DFT results

formula; symmetry; method; result
FeAsSe; P2/m; DFT-r2SCAN; "saturation magnetic polarisation Js 0.002 T; Fermi-level spin polarization -19 %"
HgMn2GeO6; R3, no. 146; PET-OMat-S (machine-learned potential); "elastic modulus C44 27.31 GPa; Hill-averaged Poisson ratio 0.346; longitudinal acoustic velocity (polycrystalline average) 5.254 km s⁻¹; polycrystalline transverse sound velocity 2.547 km s⁻¹; Debye temperature ΘD from the average sound velocity 376.9 K"
Sr2BiZnO5; Cmc21, no. 36; DFT-r2SCAN; "400–700 nm absorption cross section per volume of a sphere in water in the small-particle limit 5.2 μm²/μm³; 700–1350 nm absorption cross section per volume of a sphere in water in the small-particle limit 1.2 μm²/μm³"
AgCrHfS4; Cm, no. 8; DFT-r2SCAN; "electric field gradient (EFG) Vzz at hafnium nuclei -3.07 ×10²¹ V/m²; electric field gradient asymmetry η at the hafnium nucleus 0.73; Hf quadrupolar coupling constant CQ (absolute value) 251 MHz; highest pure quadrupole resonance frequency of hafnium 50.6 MHz"